Simulation summary

compound  space group  functional  result
VW₄Si₁₀  No. 139  r²SCAN  electric field gradient Vzz at V -3.07 ×10²¹ V/m²; V quadrupolar asymmetry parameter ηQ 0.00; V NQCC (absolute value) 3.86 MHz; highest pure quadrupole resonance frequency of vanadium 0.827 MHz
K₃NaV₂O₇  No. 12  r²SCAN  electric field gradient Vzz at Na 2.19 ×10²¹ V/m²; Na quadrupolar asymmetry parameter ηQ 0.17; Na NQCC (absolute value) 5.51 MHz; highest pure quadrupole resonance frequency of sodium 2.77 MHz; electric field gradient Vzz at V 4.26 ×10²¹ V/m²; V quadrupolar asymmetry parameter ηQ 0.31
C₃H₈ON₂  No. 18  r2SCAN+rVV10  electric field gradient Vzz at O -12.0 ×10²¹ V/m²; O quadrupolar asymmetry parameter ηQ 0.93; O NQCC (absolute value) 7.46 MHz; highest pure quadrupole resonance frequency of oxygen 1.99 MHz; electric field gradient Vzz at N -9.54 ×10²¹ V/m²; N quadrupolar asymmetry parameter ηQ 0.29
Ag₂GeAsSe₄  No. 1  r²SCAN  electric field gradient Vzz at Ge -6.29 ×10²¹ V/m²; Ge quadrupolar asymmetry parameter ηQ 0.94; Ge NQCC (absolute value) 29.8 MHz; highest pure quadrupole resonance frequency of germanium 4.60 MHz; electric field gradient Vzz at As -9.48 ×10²¹ V/m²; As quadrupolar asymmetry parameter ηQ 0.20
Ca4Mg2Ag5  Ibam  r²SCAN  electric field gradient Vzz at Mg 0.21 ×10²¹ V/m²; Mg quadrupolar asymmetry parameter ηQ 0.99; Mg NQCC (absolute value) 0.992 MHz; highest pure quadrupole resonance frequency of magnesium 0.263 MHz
Pt₉Ga₂Sb  No. 123  r²SCAN  electric field gradient Vzz at Ga -0.39 ×10²¹ V/m²; Ga quadrupolar asymmetry parameter ηQ 0.00; Ga NQCC (absolute value) 1.61 MHz; highest pure quadrupole resonance frequency of gallium 0.806 MHz; electric field gradient Vzz at Sb 4.47 ×10²¹ V/m²; Sb quadrupolar asymmetry parameter ηQ 0.00
Zr₃NbTe₈  No. 166  r2SCAN+rVV10  electric field gradient Vzz at Zr -5.43 ×10²¹ V/m²; Zr quadrupolar asymmetry parameter ηQ 0.34; Zr NQCC (absolute value) 23.1 MHz; highest pure quadrupole resonance frequency of zirconium 6.78 MHz; electric field gradient Vzz at Nb -6.04 ×10²¹ V/m²; Nb quadrupolar asymmetry parameter ηQ 0.00
Sn₅Sb₄Se  No. 139  r2SCAN+rVV10  electric field gradient Vzz at Se 0.59 ×10²¹ V/m²; Se quadrupolar asymmetry parameter ηQ 0.00
Tl₂HgMnCl₆  No. 12  r2SCAN+U+rVV10  electric field gradient Vzz at Tl -3.46 ×10²¹ V/m²; Tl quadrupolar asymmetry parameter ηQ 0.12; electric field gradient Vzz at Mn 0.96 ×10²¹ V/m²; Mn quadrupolar asymmetry parameter ηQ 0.58; Mn NQCC (absolute value) 7.68 MHz; highest pure quadrupole resonance frequency of manganese 2.18 MHz
LaMg₂Cu₂  No. 12  r²SCAN  electric field gradient Vzz at La 6.97 ×10²¹ V/m²; La quadrupolar asymmetry parameter ηQ 0.03; La NQCC (absolute value) 34.7 MHz; highest pure quadrupole resonance frequency of lanthanum 7.44 MHz; electric field gradient Vzz at Mg -1.42 ×10²¹ V/m²; Mg quadrupolar asymmetry parameter ηQ 0.07
KHfPS5  C2/m  r2SCAN+rVV10  electric field gradient Vzz at K -1.74 ×10²¹ V/m²; K quadrupolar asymmetry parameter ηQ 0.12; K NQCC (absolute value) 2.54 MHz; highest pure quadrupole resonance frequency of potassium 1.27 MHz; electric field gradient Vzz at Hf 7.93 ×10²¹ V/m²; Hf quadrupolar asymmetry parameter ηQ 0.92
Ca₃GaSn₃  No. 12  r²SCAN  electric field gradient Vzz at Ga 1.20 ×10²¹ V/m²; Ga quadrupolar asymmetry parameter ηQ 0.15; Ga NQCC (absolute value) 4.95 MHz; highest pure quadrupole resonance frequency of gallium 2.49 MHz
Rb₂CaCeS₄  No. 10  r2SCAN+rVV10  electric field gradient Vzz at Ca 1.17 ×10²¹ V/m²; Ca quadrupolar asymmetry parameter ηQ 0.13; Ca NQCC (absolute value) 1.16 MHz; highest pure quadrupole resonance frequency of calcium 0.248 MHz; electric field gradient Vzz at Ce 9.52 ×10²¹ V/m²; Ce quadrupolar asymmetry parameter ηQ 0.70
V2Cr4Ge3C3  C2/c  r²SCAN  electric field gradient Vzz at V 0.41 ×10²¹ V/m²; V quadrupolar asymmetry parameter ηQ 0.08; V NQCC (absolute value) 0.513 MHz; highest pure quadrupole resonance frequency of vanadium 0.110 MHz
W₃MoTe₂Se₂S₄  No. 156  r2SCAN+rVV10  electric field gradient Vzz at Mo -9.16 ×10²¹ V/m²; Mo quadrupolar asymmetry parameter ηQ 0.00; Mo NQCC (absolute value) 4.87 MHz; highest pure quadrupole resonance frequency of molybdenum 1.46 MHz
Ti₅TaIr₂  No. 115  r²SCAN  electric field gradient Vzz at Ta 39.0 ×10²¹ V/m²; Ta quadrupolar asymmetry parameter ηQ 0.00; Ta NQCC (absolute value) 2993 MHz; highest pure quadrupole resonance frequency of tantalum 641 MHz
Sr₂CaBiO₆  No. 14  r²SCAN  electric field gradient Vzz at Sr -4.10 ×10²¹ V/m²; Sr quadrupolar asymmetry parameter ηQ 0.47; Sr NQCC (absolute value) 30.3 MHz; highest pure quadrupole resonance frequency of strontium 4.95 MHz; electric field gradient Vzz at Ca -1.14 ×10²¹ V/m²; Ca quadrupolar asymmetry parameter ηQ 0.53
Ti₃TaFe₈  No. 160  r²SCAN  electric field gradient Vzz at Ta -0.74 ×10²¹ V/m²; Ta quadrupolar asymmetry parameter ηQ 0.00; Ta NQCC (absolute value) 56.7 MHz; highest pure quadrupole resonance frequency of tantalum 12.1 MHz
Rb2CaCe2Se6  C2/m  r2SCAN+rVV10  electric field gradient Vzz at Rb -4.20 ×10²¹ V/m²; Rb quadrupolar asymmetry parameter ηQ 0.20; Rb NQCC (absolute value) 13.6 MHz; highest pure quadrupole resonance frequency of rubidium 6.83 MHz; electric field gradient Vzz at Ca 0.97 ×10²¹ V/m²; Ca quadrupolar asymmetry parameter ηQ 0.30
Am2Hf2O7  Fd-3m  r²SCAN  electric field gradient Vzz at Hf 31.9 ×10²¹ V/m²; Hf quadrupolar asymmetry parameter ηQ 0.00; Hf NQCC (absolute value) 2599 MHz; highest pure quadrupole resonance frequency of hafnium 557 MHz
KAgBeBr4  P21/m  r2SCAN+rVV10  electric field gradient Vzz at Be -0.042 ×10²¹ V/m²; Be quadrupolar asymmetry parameter ηQ 0.50; Be NQCC (absolute value) 0.054 MHz; highest pure quadrupole resonance frequency of beryllium 0.028 MHz
Cs₂BaPb₂S₄  No. 12  r2SCAN+rVV10  electric field gradient Vzz at Cs -6.20 ×10²¹ V/m²; Cs quadrupolar asymmetry parameter ηQ 0.55; Cs NQCC (absolute value) 0.514 MHz; highest pure quadrupole resonance frequency of cesium 0.107 MHz; electric field gradient Vzz at Ba -7.33 ×10²¹ V/m²; Ba quadrupolar asymmetry parameter ηQ 0.06
clinopyroxene CaZnGe2O6  C2/c  r²SCAN  electric field gradient Vzz at Ca 3.01 ×10²¹ V/m²; Ca quadrupolar asymmetry parameter ηQ 0.70; Ca NQCC (absolute value) 2.97 MHz; highest pure quadrupole resonance frequency of calcium 0.603 MHz; electric field gradient Vzz at Zn -0.76 ×10²¹ V/m²; Zn quadrupolar asymmetry parameter ηQ 0.77
Zn₃SnF₈  No. 8  r²SCAN  electric field gradient Vzz at Sn -24.9 ×10²¹ V/m²; Sn quadrupolar asymmetry parameter ηQ 0.07
rubidium germanium iodide  No. 33  r2SCAN+rVV10  electric field gradient Vzz at Rb 0.67 ×10²¹ V/m²; Rb quadrupolar asymmetry parameter ηQ 0.39; Rb NQCC (absolute value) 2.18 MHz; highest pure quadrupole resonance frequency of rubidium 1.12 MHz; electric field gradient Vzz at Ge -2.12 ×10²¹ V/m²; Ge quadrupolar asymmetry parameter ηQ 0.69
C8H9NO2  P21/c  r2SCAN+rVV10  electric field gradient Vzz at N -9.97 ×10²¹ V/m²; N quadrupolar asymmetry parameter ηQ 0.86; N NQCC (absolute value) 4.93 MHz; highest pure quadrupole resonance frequency of nitrogen 4.76 MHz
Pd3PtIn  P-1  r²SCAN  electric field gradient Vzz at In -1.07 ×10²¹ V/m²; In quadrupolar asymmetry parameter ηQ 0.08; In NQCC (absolute value) 19.9 MHz; highest pure quadrupole resonance frequency of indium 3.32 MHz
SnNbS₂  No. 187  r²SCAN  electric field gradient Vzz at S -0.32 ×10²¹ V/m²; S quadrupolar asymmetry parameter ηQ 0.00; S NQCC (absolute value) 0.532 MHz; highest pure quadrupole resonance frequency of sulfur 0.266 MHz
Sr3IrCu  Pmmn  r²SCAN  electric field gradient Vzz at Cu 3.45 ×10²¹ V/m²; Cu quadrupolar asymmetry parameter ηQ 0.94; Cu NQCC (absolute value) 18.3 MHz; highest pure quadrupole resonance frequency of copper 10.4 MHz
Ca₁₂Zn₆Sn  No. 204  r²SCAN  electric field gradient Vzz at Ca 1.09 ×10²¹ V/m²; Ca quadrupolar asymmetry parameter ηQ 0.86; Ca NQCC (absolute value) 1.07 MHz; highest pure quadrupole resonance frequency of calcium 0.212 MHz; electric field gradient Vzz at Zn 3.89 ×10²¹ V/m²; Zn quadrupolar asymmetry parameter ηQ 0.89
Sr₂PdPt₃Si₄  No. 115  r²SCAN  electric field gradient Vzz at Sr 2.11 ×10²¹ V/m²; Sr quadrupolar asymmetry parameter ηQ 0.40; Sr NQCC (absolute value) 15.6 MHz; highest pure quadrupole resonance frequency of strontium 2.56 MHz; electric field gradient Vzz at Pd 6.37 ×10²¹ V/m²; Pd quadrupolar asymmetry parameter ηQ 0.00
LaBi2Cu2O4Te2  I4/mmm  r2SCAN+rVV10  electric field gradient Vzz at La -11.5 ×10²¹ V/m²; La quadrupolar asymmetry parameter ηQ 0.00; La NQCC (absolute value) 57.2 MHz; highest pure quadrupole resonance frequency of lanthanum 12.3 MHz; electric field gradient Vzz at Bi -21.5 ×10²¹ V/m²; Bi quadrupolar asymmetry parameter ηQ 0.00